Simulation summary

crystal & symmetry & case & functional & result \\
\hline
trigonal strontium calcium copper phosphide SrCaCu$_{2}$P$_{2}$ & P$\bar{3}$m1 & - & DFT-r2SCAN & volume 19.5 Å^3/atom \\
orthorhombic intermetallic Y$_{5}$FeAu$_{2}$ & Pbam & - & DFT-r2SCAN & largest local spin moment inside an integration sphere 1.29 Bohr magnetons; energy difference E$_{non}$-AM − E$_{AM}$ between the most stable non-altermagnetic and altermagnetic orders -3.1 meV per magnetic atom \\
orthorhombic BrClO$_{2}$V$_{2}$ & Pmm2 & - & r2SCAN+U+rVV10 & nearest-neighbour bond length d(V–O) 1.96 Å; nearest-neighbour bond length d(V–Cl) 2.39 Å; nearest-neighbour bond length d(V–Br) 2.51 Å \\
Ba2P2S6 & P21/c & - & an estimate of Ce³⁺'s light (r2SCAN+U ΔSCF and a learned potential's force constants, scaled to measurement) & estimated E$_{em}$ (Ce³⁺, 5d→4f) 3.20 eV \\
KBiF6 & R-3 & - & DFT-HSE06 & single-crystal elastic constant C33 18.17 GPa; single-crystal elastic constant C44 5.24 GPa; Hill-averaged Poisson ratio 0.314; polycrystalline longitudinal sound velocity 2.058 km/s; transverse wave speed c$_{T}$ in a polycrystalline solid 1.073 km/s; elastic-constant Debye temperature T$_{D}$ 139.1 K \\
monoclinic iridium phosphide IrP$_{2}$ & P2$_{1}$/c & - & evGW0 from r2SCAN & minimum direct band gap (evGW0) 2.06 eV \\
L12 Ir$_{3}$Ti & - & at 2 GPa & DFT-PBEsol & density of states N(E) averaged over approximately E$_{F}$ ± 0.2 eV 0.672 states/eV per atom; mean Fermi speed 4.898 10⁵ m/s; Hill-averaged shear modulus G$_{H}$ 191.3 GPa; VRH Young's modulus 482.7 GPa; single-crystal elastic constant C11 499.0 GPa; single-crystal elastic constant C12 257.1 GPa \\
trigonal sodium niobium telluride NaNb$_{2}$Te$_{4}$ & P3m1 & - & optB86b-vdW & density 6.32 g/cc; energy relative to the most stable decomposition products 47 meV atom⁻¹; total density of states (TDOS) at E$_{F}$ 0.63 per eV per atom \\
monoclinic strontium americium titanium oxide Sr$_{4}$AmTi$_{5}$O$_{15}$ & C2/m & - & r2SCAN+U & magnitude of the Am spin magnetic moment with spin-orbit coupling 5.97 Bohr magnetons; net spin moment with SOC 6.71 μB per formula unit \\
CoNiCuAl2 & P3m1 & (11-20) surface, 5.9 Å film & PET-OMat-S (machine-learned potential) & surface energy γ 1.54 J m⁻² \\
NaZnSc(SO4)3 & R3c & - & r2SCAN shifted to the HSE06 gap & threshold energy for direct absorption of 1 per micrometer 6.63 eV; computed offset of the absorption onset above the band gap 0.16 eV; threshold energy for direct absorption of 10 per micrometer 6.81 eV; absorption coefficient at 589 nm from direct transitions 0.00 per μm; ideal solar conversion efficiency of a 0.5 micron thick PV cell without phonon-assisted absorption 0.0 % \\
rhombohedral intermetallic Mg$_{2}$ZrCu$_{9}$ & R$\bar{3}$m & - & DFT-r2SCAN & worst-axis resistivity scaling figure of merit ρ$_{0}$ × λ 13.9 ×10⁻¹⁶ Ω m² \\
rhombohedral GeMn$_{2}$O$_{6}$Zn & R3 & - & DFT-HSE06 & computed minimum direct band gap 1.99 eV \\
tetragonal yttrium copper phosphide YCu$_{4}$P$_{3}$ & P4/mmm & - & DFT-r2SCAN & yttrium electric field gradient (V$_{zz}$) -0.29 ×10²¹ V/m²; (V$_{xx}$ − V$_{yy}$)/V$_{zz}$ at the Y site 0.00; copper electric field gradient (V$_{zz}$) 1.72 ×10²¹ V/m²; (V$_{xx}$ − V$_{yy}$)/V$_{zz}$ at the Cu site 0.63; magnitude of e²qQ/h at the Cu site 9.13 MHz; highest pure quadrupole resonance frequency of copper 4.86 MHz \\
Ba2PtTiO6 & Fm-3m & - & r2SCAN shifted to the HSE06 gap & absorption coefficient at 589 nm from direct transitions 0.00 per μm; ideal solar conversion efficiency of a 0.5 micron thick PV cell without phonon-assisted absorption 9.1 % \\
hexagonal intermetallic CaPd$_{2}$ & P6$_{3}$/mmc & - & DFT-r2SCAN & unscreened intraband plasma energy 3.03 eV; unscreened plasma energy (minimum over polarisation directions) 2.56 eV; position of the lowest plasmon resonance 8.45 eV; plasmonic figure of merit −ε′/ε″ at 633 nm 0.03; α$_{s}$ (opaque sample) 42 %; T$_{lum}$ (film thickness 10 nm) 27 % \\
tetragonal CaCl$_{4}$F$_{4}$Pb$_{3}$ & P4mm & - & DFT-r2SCAN & electron band mass 0.54 m_e \\
hexagonal hafnium titanium nickel antimonide Hf$_{3}$Ti$_{3}$NiSb$_{2}$ & P$\bar{6}$2m & (11$\bar{2}$0) face, 2 Ti termination above NiSb$_{2}$ & DFT-r2SCAN & vacuum work function 3.48 eV \\
rhombohedral intermetallic AgCu & R$\bar{3}$m & uniaxial strain ε = +0.75% along [0001] & MACE-MPA-0 (machine-learned potential) & volume 15.3 Å^3/atom \\
orthorhombic titanium niobium boride Ti$_{2}$Nb$_{3}$B$_{6}$ & Cmmm & - & DFT-r2SCAN & volume 10.5 Å^3/atom \\
orthorhombic Rb$_{2}$SSe & Cmcm & - & r2SCAN+rVV10 & volume 33.7 Å^3/atom \\
monoclinic barium strontium zinc oxide BaSr$_{2}$Zn$_{3}$O$_{6}$ & C2 & at 6 GPa & DFT-PBEsol & min. optical phonon freq. at Γ (imag. as negative) 49.43 cm-1; one-third of the trace of the high-frequency dielectric tensor 4.116; long-wavelength index of refraction (isotropic average) 2.029 \\
cubic intermetallic SrLaInSn & F$\bar{4}$3m & - & BEEF-vdW & density of states N(E) averaged over approximately E$_{F}$ ± 0.2 eV 0.729 states/eV per atom; mean Fermi speed 5.314 10⁵ m/s; Hill-averaged shear modulus G$_{H}$ 15.47 GPa; VRH Young's modulus 40.64 GPa; single-crystal elastic constant C11 44.33 GPa; single-crystal elastic constant C12 32.38 GPa \\
2H-Ag & - & - & HSE12s & min. optical phonon freq. at Γ (imag. as negative) 68.39 cm-1 \\